Simulation summary

trigonal SbAlAs2 [#156] was studied in DFT (r2SCAN), where its volume of the conventional unit cell (Z = 1) equals 117.0 Å³.

orthorhombic C3H8ON2 [#18] was studied in r2SCAN+rVV10, where its unit-cell volume equals 224.3 Å³ and its number of formula units Z equals 2.

orthorhombic Br (bromine) [#71] was studied in rVV10, where its volume of the unit cell equals 59.86 Å³ and its number of atoms in the cell equals 2.

Within DFT-PBEsol, tetragonal Pt2CuAl [#139] is found to have a cell volume V of 108.9 Å³, a number of formula units Z of 2 and a volume per atom of 13.62 Å³.

KRbPb2O3 [R-3m] was studied in MACE-MPA-0 (machine-learned potential), where its unit cell volume (hexagonal axes) equals 546.4 Å³ and its number of formula units Z equals 3.

hexagonal MoTiTe4 [#187] was studied in rev-vdW-DF2, where its cell volume (6 atoms) equals 156.4 Å³.

Within r2SCAN+D4, C6H6N2O4S [Cc] is found to have a unit-cell volume of 762.8 Å³ and a number of atoms in the cell of 76.

Within r2SCAN+rVV10, SrZrO3 [Imma] is found to have a unit cell volume of 276.3 Å³ and a number of atoms in the cell of 20.